Computed values

Task: estimate the r2SCAN with HSE06 band edges result for the point defect V_{Ag} in Ag2BiSbSe4 (Imma) (site 4a at 0 0 0, in the growth that favours it most).
Answer: defect formation energy of the 0 charge state for E_F at the valence band edge -0.04 eV and defect formation energy of the -1 charge state for E_F at the valence band edge -0.04 eV

Q: What does r2SCAN+rVV10 with HSE06 band edges give for the point defect Li_{Cd} in hexagonal cesium cadmium tribromide (in the growth that favours it most) (remark: further charges may be stable)?
A: The defect formation energy of the 0 charge state for E_F at the valence band edge is 1.02 eV and the defect formation energy of the -1 charge state for E_F at the valence band edge is 2.23 eV.

Task: estimate the r2SCAN+rVV10 with HSE06 band edges result for the point defect Ga_{Al} in Cu2GaAlTe4 (I-4) (in the growth that favours it most).
Answer: defect formation energy of the 0 charge state for E_F at the valence band edge 0.00 eV and defect formation energy of the -2 charge state for E_F at the valence band edge 4.12 eV

Task: estimate the r2SCAN+rVV10 with HSE06 band edges result for the point defect S_{i} in Hf2TiS6 (C2/m) (in the growth that favours it most).
Answer: defect formation energy of the +4 charge state for E_F at the valence band edge -2.09 eV and defect formation energy of the +3 charge state for E_F at the valence band edge -0.89 eV

Q: What does r2SCAN with HSE06 band edges give for Mg vacancy in MgZn3Se4 (I-42m) (in the growth that favours it most) (remark: further charges may be stable)?
A: The defect formation energy of the +3 charge state for E_F at the valence band edge is 1.32 eV, the defect formation energy of the +2 charge state for E_F at the valence band edge is 1.21 eV, the defect formation energy of the 0 charge state for E_F at the valence band edge is 2.28 eV, the defect formation energy of the -1 charge state for E_F at the valence band edge is 2.69 eV and the defect formation energy of the -2 charge state for E_F at the valence band edge is 3.98 eV.

Q: What does r2SCAN with HSE06 band edges give for the point defect N_{i} in InAlN2 (I-42d) (in equilibrium with the phases into which the crystal would decompose) (remark: further charges may be stable)?
A: The defect formation energy of the +2 charge state for E_F at the valence band edge is 1.45 eV, the defect formation energy of the +1 charge state for E_F at the valence band edge is 2.21 eV, the defect formation energy of the 0 charge state for E_F at the valence band edge is 4.24 eV and the defect formation energy of the -1 charge state for E_F at the valence band edge is 7.22 eV.

Task: estimate the r2SCAN with HSE06 band edges result for the point defect S_{Zn} in ZnP2S6 (C2/c) (in the growth that favours it most) (remark: further charges may be stable).
Answer: defect formation energy of the +1 charge state for E_F at the valence band edge 1.07 eV, defect formation energy of the 0 charge state for E_F at the valence band edge 1.17 eV, defect formation energy of the -1 charge state for E_F at the valence band edge 3.01 eV and defect formation energy of the -2 charge state for E_F at the valence band edge 5.18 eV

Q: What does r2SCAN with HSE06 band edges give for the point defect H_{i} in double perovskite Sr2InTaO6 (in the growth that favours it most)?
A: The defect formation energy of the +1 charge state for E_F at the valence band edge is -1.78 eV and the defect formation energy of the -1 charge state for E_F at the valence band edge is 6.78 eV.

Q: What does r2SCAN with HSE06 band edges give for the point defect C_{P} in MgHgSi2P4 (I-4) (in the growth that favours it most) (remark: further charges may be stable)?
A: The defect formation energy of the +1 charge state for E_F at the valence band edge is 2.36 eV and the defect formation energy of the -1 charge state for E_F at the valence band edge is 3.33 eV.

Q: What does r2SCAN+rVV10 with HSE06 band edges give for the point defect F_{S} in barium trisulfide (BaS3) (P-421m) (site 4e at 0.18 0.68 0.48, in the growth that favours it most)?
A: The defect formation energy of the +1 charge state for E_F at the valence band edge is 1.29 eV, the defect formation energy of the 0 charge state for E_F at the valence band edge is 1.42 eV and the defect formation energy of the -1 charge state for E_F at the valence band edge is 2.29 eV.

Q: What does r2SCAN+rVV10 with HSE06 band edges give for the point defect V_{Zr} in 1T-zirconium disulphide (in the growth that favours it most)?
A: The defect formation energy of the -2 charge state for E_F at the valence band edge is 5.41 eV, the defect formation energy of the -3 charge state for E_F at the valence band edge is 6.89 eV and the defect formation energy of the -4 charge state for E_F at the valence band edge is 7.77 eV.

Q: What does r2SCAN with HSE06 band edges give for the point defect V_{Cd} in Mg2CdO3 (P-3m1) (in the growth that favours it most)?
A: The defect formation energy of the +2 charge state for E_F at the valence band edge is 2.50 eV, the defect formation energy of the +1 charge state for E_F at the valence band edge is 3.43 eV, the defect formation energy of the 0 charge state for E_F at the valence band edge is 3.81 eV, the defect formation energy of the -1 charge state for E_F at the valence band edge is 3.94 eV and the defect formation energy of the -2 charge state for E_F at the valence band edge is 5.22 eV.

Q: What does r2SCAN+rVV10 with HSE06 band edges give for the point defect Sr_{Ag} in CsAgO (I4/mmm) (in the growth that favours it most)?
A: The defect formation energy of the +1 charge state for E_F at the valence band edge is 1.15 eV, the defect formation energy of the 0 charge state for E_F at the valence band edge is 3.36 eV and the defect formation energy of the -1 charge state for E_F at the valence band edge is 6.67 eV.

Q: What does r2SCAN with HSE06 band edges give for Sn on Bi's site in LuBi3O6 (R-3) (in the growth that favours it most)?
A: The defect formation energy of the -1 charge state for E_F at the valence band edge is 3.37 eV.

Q: What does r2SCAN with HSE06 band edges give for the point defect V_{Ca} in calcium magnesium nitride (CaMg2N2) (P-3m1) (in the growth that favours it most) (remark: further charges may be stable)?
A: The defect formation energy of the -1 charge state for E_F at the valence band edge is 5.28 eV and the defect formation energy of the -2 charge state for E_F at the valence band edge is 5.99 eV.

Task: estimate the r2SCAN with HSE06 band edges result for the point defect V_{Al} in ScAl7N8 (Cm) (site 2a at 0.51 0 0.01, in the growth that favours it most) (remark: further charges may be stable).
Answer: defect formation energy of the -3 charge state for E_F at the valence band edge 14.33 eV